Computed values

We ran r2SCAN on As1 Pt1 Th1 [P3m1] and found that its Th 6d partial density of states at the Fermi level per eV per Th atom is 1.02, its Th 5f partial density of states at the Fermi level per eV per Th atom is 0.28, its Pt 5d partial density of states at the Fermi level per eV per Pt atom is 0.16, its As 4s partial density of states at the Fermi level per eV per As atom is 0.024 and its As 4p partial density of states at the Fermi level per eV per As atom is 0.11.
We ran r2SCAN on Si2 Te2 Ti5 [Cmce] and found that its Ti 3d partial density of states at the Fermi level per eV per Ti atom is 0.68, its Si 3p partial density of states at the Fermi level per eV per Si atom is 0.064, its Te 5s partial density of states at the Fermi level per eV per Te atom is 0.006 and its Te 5p partial density of states at the Fermi level per eV per Te atom is 0.077.
We ran r2SCAN on Au8 Mg2 Pd1 [C2/m] and found that its Pd 4d partial density of states at the Fermi level per eV per Pd atom is 0.20 and its Au 5d partial density of states at the Fermi level per eV per Au atom is 0.068.
We ran r2SCAN on ordered ZrGe₀.₅Si₀.₅ [P2₁/m] and found that its Zr 4d partial density of states at the Fermi level per eV per Zr atom is 0.32, its Ge 4s partial density of states at the Fermi level per eV per Ge atom is 0.006, its Ge 4p partial density of states at the Fermi level per eV per Ge atom is 0.058 and its Si 3p partial density of states at the Fermi level per eV per Si atom is 0.057.